Within r²SCAN, BiPd2Sb in No. 187 is found to have an electric field gradient V_zz at Pd of -5.06 ×10²¹ V/m², an EFG asymmetry parameter η at the Pd site of 0.00, a magnitude of C_Q(Pd) of 80.8 MHz, a position of the highest-frequency peak in the palladium NQR spectrum of 24.2 MHz, an electric field gradient V_zz at Bi of 13.1 ×10²¹ V/m² and an EFG asymmetry parameter η at the Bi site of 0.00. Within r²SCAN, AgCa8Ni2 in No. 2 is found to have an electric field gradient V_zz at Ni of -1.47 ×10²¹ V/m², an EFG asymmetry parameter η at the Ni site of 0.86, a magnitude of C_Q(Ni) of 5.74 MHz, a position of the highest-frequency peak in the nickel NQR spectrum of 3.21 MHz, an electric field gradient V_zz at Ag of -8.73 ×10²¹ V/m² and an EFG asymmetry parameter η at the Ag site of 0.29. Within r²SCAN+rVV10, Fr2SiCl6 in Fm-3m is found to have an electric field gradient V_zz at Fr of 0.00 ×10²¹ V/m², an electric field gradient V_zz at Si of 0.00 ×10²¹ V/m², an electric field gradient V_zz at Cl of 18.9 ×10²¹ V/m², an EFG asymmetry parameter η at the Cl site of 0.00, a magnitude of C_Q(Cl) of 37.4 MHz and a position of the highest-frequency peak in the chlorine NQR spectrum of 18.7 MHz. Within r²SCAN, BHNa2O3 in No. 62 is found to have an electric field gradient V_zz at H of 1.82 ×10²¹ V/m², an EFG asymmetry parameter η at the H site of 0.09, a magnitude of C_Q(H) of 0.126 MHz, a position of the highest-frequency peak in the hydrogen NQR spectrum of 0.097 MHz, an electric field gradient V_zz at B of 2.59 ×10²¹ V/m² and an EFG asymmetry parameter η at the B site of 0.53. Se3Sr in No. 7 was studied in r²SCAN+rVV10, where its electric field gradient V_zz at Sr equals -3.13 ×10²¹ V/m², its EFG asymmetry parameter η at the Sr site equals 0.25, its magnitude of C_Q(Sr) equals 23.1 MHz and its position of the highest-frequency peak in the strontium NQR spectrum equals 3.82 MHz. Ag2Cl8Cu3 in No. 12 was studied in r²SCAN+U, where its electric field gradient V_zz at Ag equals 4.87 ×10²¹ V/m² and its EFG asymmetry parameter η at the Ag site equals 0.84. Within r²SCAN, CuDy2Ge6 in No. 38 is found to have an electric field gradient V_zz at Cu of -1.02 ×10²¹ V/m², an EFG asymmetry parameter η at the Cu site of 0.25, a magnitude of C_Q(Cu) of 5.44 MHz and a position of the highest-frequency peak in the copper NQR spectrum of 2.75 MHz. GeMgMnO4 in No. 74 was studied in r²SCAN+U, where its electric field gradient V_zz at Mg equals -0.97 ×10²¹ V/m², its EFG asymmetry parameter η at the Mg site equals 0.11, its magnitude of C_Q(Mg) equals 4.68 MHz, its position of the highest-frequency peak in the magnesium NQR spectrum equals 1.40 MHz, its electric field gradient V_zz at Mn equals 5.44 ×10²¹ V/m² and its EFG asymmetry parameter η at the Mn site equals 0.25. Pb2Se8U3 in No. 12 was studied in r²SCAN+rVV10, where its electric field gradient V_zz at Pb equals 12.8 ×10²¹ V/m² and its EFG asymmetry parameter η at the Pb site equals 0.67. ZrI3 (zirconium triiodide) in No. 193 was studied in r²SCAN+rVV10, where its electric field gradient V_zz at Zr equals -10.6 ×10²¹ V/m², its EFG asymmetry parameter η at the Zr site equals 0.00, its magnitude of C_Q(Zr) equals 45.2 MHz, its position of the highest-frequency peak in the zirconium NQR spectrum equals 13.6 MHz, its electric field gradient V_zz at I equals -16.6 ×10²¹ V/m² and its EFG asymmetry parameter η at the I site equals 0.90. Within r²SCAN, AsCu2S4Zn in No. 121 is found to have an electric field gradient V_zz at S of 12.1 ×10²¹ V/m², an EFG asymmetry parameter η at the S site of 0.29, a magnitude of C_Q(S) of 20.4 MHz and a position of the highest-frequency peak in the sulfur NQR spectrum of 10.3 MHz. Pt5ScTi4 in No. 123 was studied in r²SCAN, where its electric field gradient V_zz at Sc equals -3.05 ×10²¹ V/m², its EFG asymmetry parameter η at the Sc site equals 0.00, its magnitude of C_Q(Sc) equals 16.3 MHz and its position of the highest-frequency peak in the scandium NQR spectrum equals 3.48 MHz. Within r²SCAN, InLaOP in No. 166 is found to have an electric field gradient V_zz at La of 2.47 ×10²¹ V/m², an EFG asymmetry parameter η at the La site of 0.00, a magnitude of C_Q(La) of 12.3 MHz, a position of the highest-frequency peak in the lanthanum NQR spectrum of 2.64 MHz, an electric field gradient V_zz at In of -10.1 ×10²¹ V/m² and an EFG asymmetry parameter η at the In site of 0.00. MnAu2 in I4/mmm was studied in r²SCAN, where its electric field gradient V_zz at Mn equals 0.34 ×10²¹ V/m², its EFG asymmetry parameter η at the Mn site equals 0.00, its magnitude of C_Q(Mn) equals 2.75 MHz and its position of the highest-frequency peak in the manganese NQR spectrum equals 0.825 MHz. Within r²SCAN, Ba8CaSr2 in No. 12 is found to have an electric field gradient V_zz at Sr of -0.76 ×10²¹ V/m², an EFG asymmetry parameter η at the Sr site of 0.67, a magnitude of C_Q(Sr) of 5.57 MHz, a position of the highest-frequency peak in the strontium NQR spectrum of 0.895 MHz, an electric field gradient V_zz at Ca of -0.30 ×10²¹ V/m² and an EFG asymmetry parameter η at the Ca site of 0.67. Within r²SCAN, GeLi2O6Rh2 in No. 12 is found to have an electric field gradient V_zz at Li of 0.077 ×10²¹ V/m², an EFG asymmetry parameter η at the Li site of 0.30, a magnitude of C_Q(Li) of 0.074 MHz, a position of the highest-frequency peak in the lithium NQR spectrum of 0.038 MHz, an electric field gradient V_zz at Rh of 2.01 ×10²¹ V/m² and an EFG asymmetry parameter η at the Rh site of 0.57.